DFT results

compound & symmetry & theory & result & experimental value \\
\hline
Zr$_{2}$Ni$_{4}$Al$_{3}$ & Cmce & DFT (r2SCAN) & hull distance 85 meV per atom; cohesive energy 5.10 eV atom⁻¹; electronic DOS g(E$_{F}$) 0.77 per eV per atom; bare Sommerfeld coefficient 16.29 mJ/(mol K²); volumetric mass density 6.40 g/cc & - \\
La4In5S13 & Pbam & DFT (r2SCAN) & hull distance 23 meV per atom; cohesive energy 4.55 eV atom⁻¹; electronic DOS g(E$_{F}$) 0.12 per eV per atom; bare Sommerfeld coefficient 6.4 mJ/(mol K²); volumetric mass density 4.91 g/cc & density = 4.99 g/cm³ (Nd4In5S13 type, X-ray density, X-ray diffraction) \\
HfNi$_{6}$Ge$_{4}$ & P$\bar{6}$m2 & DFT (r2SCAN) & hull distance 33 meV per atom; cohesive energy 4.91 eV atom⁻¹; electronic DOS g(E$_{F}$) 0.63 per eV per atom; bare Sommerfeld coefficient 16.4 mJ/(mol K²); volumetric mass density 9.56 g/cc; formation energy E$_{f}$ calculated with spin–orbit coupling (SOC) -0.381 eV atom⁻¹ & - \\
Eu$_{2}$Co(SO$_{4}$)$_{2}$(TeO$_{3}$)$_{2}$ & P$\bar{1}$ & r2SCAN+U & hull distance 0.0 meV per atom; electronic DOS g(E$_{F}$) 0.34 per eV per atom; bare Sommerfeld coefficient 16.8 mJ/(mol K²); volumetric mass density 5.12 g/cc; formation energy E$_{f}$ calculated with spin–orbit coupling (SOC) -1.972 eV atom⁻¹ & - \\